According to HSE06 hybrid DFT, a (0 1 0)-oriented Hg3STe2 surface (Cmc2_1) (7.7 Å film) has a CBM depth below vacuum of 4.15 eV.